DFT results

formula; method; unit cell volume [Å³]; number of formula units Z
rutile tin dioxide; PET-MAD-S 1.6 (machine-learned potential); 72.51; 2